{"compound": "Pb2SO4F2", "space_group": "C2/c, monoclinic", "method": "r2SCAN", "Fröhlich polaron constant α of conduction electrons": 4.54, "polaron binding energy for electrons [meV]": 185, "electron-polaron mass m_pol [m_0]": 2.7, "Fröhlich polaron coupling constant for holes": 6.44, "averaged LO-phonon energy ELO [meV]": 38}
{"compound": "CuMnTe4 (copper manganese telluride)", "space_group": "P2/m, monoclinic", "method": "r²SCAN + SOC", "magnetocrystalline anisotropy coefficient [MJ/m³]": 3.20, "magnetic anisotropy ΔE [meV per magnetic atom]": 3.1, "μ₀H_a [T]": 28, "hardness parameter κ": 7.04, "upper limit of the energy product [kJ/m³]": 16, "net spin magnetization [T]": 0.29}
{"compound": "Ta2CuAgAl2", "space_group": "C2/m", "method": "EAM (force field)", "remark": "doubtful: it relaxed to a cell whose proportions differ from the given one's by over 8%", "average volume per atom [Å^3/atom]": 16}
{"compound": "Y3PtGe2 (yttrium platinum germanide)", "space_group": "Pnma, orthorhombic", "method": "r2SCAN", "energy above the convex hull [meV atom⁻¹]": 39, "cohesive energy [eV per atom]": 5.39, "calculated density [g cm⁻³]": 7.16, "formation enthalpy with spin-orbit coupling [eV per atom]": -1.087}
{"compound": "Ba2SrBi2 intermetallic", "space_group": "Ibam, orthorhombic", "method": "r²SCAN+rVV10", "electron effective mass for density of states calculations [m_0]": 0.19, "effective density of states for electrons at room temperature [cm⁻³]": 2e+18, "energy difference between the first and second conduction bands [eV]": 0.36, "hole effective mass mh* [m_0]": 0.41, "valence-band density-of-states effective mass [m_0]": 0.50, "effective density of states at the valence band edge at room temperature [cm⁻³]": 9e+18}
{"compound": "Co2RhPt9 intermetallic", "space_group": "P4/mmm, tetragonal", "method": "r²SCAN + SOC", "Rh orbital magnetic moment (spin quantization axis along c) [μB]": 0.004, "local orbital moment on Rh for spin quantisation along the a axis [μB]": 0.041}
{"compound": "Na2CdIrCl8", "space_group": "P2/m", "method": "r²SCAN+rVV10", "energy above the convex hull [meV atom⁻¹]": 56, "cohesive energy [eV per atom]": 3.12, "calculated density [g cm⁻³]": 3.67, "formation enthalpy with spin-orbit coupling [eV per atom]": -1.325}
{"compound": "pseudobrookite TiGa2O5", "method": "HSEsol", "computed bandgap [eV]": 4.7}
{"compound": "SnO (tin oxide)", "space_group": "P212121, orthorhombic", "method": "r2SCAN", "energy separation between the two highest valence bands [eV]": 0.17}
{"compound": "Sc5RuIn4", "space_group": "P4/mmm", "method": "r2SCAN", "incompressibility [GPa]": 80}
{"compound": "Ta-Ba-Zr-O glass (cation ratio Ta:Ba:Zr = 54:25:21)", "method": "r²SCAN+rVV10", "remark": "a learned potential made the glass", "mass density (ρ) [g cm⁻³]": 6.721, "Young's modulus [GPa]": 75.6, "average coordination number of the cations": 6.43, "average bond length [Å]": 2.276, "formation energy E_f [eV per atom]": -3.27}
{"compound": "Fe4CoRh3 intermetallic", "space_group": "P4/mmm, tetragonal", "method": "r²SCAN + SOC", "Co orbital magnetic moment (spin quantization axis along c) [μB]": 0.058, "local orbital moment on Co for spin quantisation along the a axis [μB]": 0.058}